Calculated properties

PBEsol run on Rb₄I₃Br (space group Pm3̄m) finished: orientationally averaged electronic relative permittivity εr,∞ = 2.797, orientation-averaged linear thermal expansion coefficient αL(300 K) = 43.75 10⁻⁶/K, Grüneisen coefficient at a temperature of 300 K = 1.728, Cp(300 K) = 211.60 J/(mol K), standard entropy at 298.15 K = 469.68 J/(mol K), static refractive index n(0) averaged over directions = 1.672
PBEsol run on silver gallium telluride (AgGaTe₂) (space group I4̄2d) finished: lowest q = 0 optical phonon frequency ν_opt (minus sign if imaginary) = 31.62 cm⁻¹, orientation-averaged linear thermal expansion coefficient αL(300 K) = 6.672 10⁻⁶/K, Grüneisen coefficient at a temperature of 300 K = 0.732, Cp(300 K) = 97.00 J/(mol K), standard entropy at 298.15 K = 177.36 J/(mol K) [lab value: linear thermal expansion coefficient 9.12 10⁻⁶/K (chalcopyrite, 301 K, average over axes, X-ray powder diffraction), standard entropy 186.8 J/(mol K) (298 K, EMF)]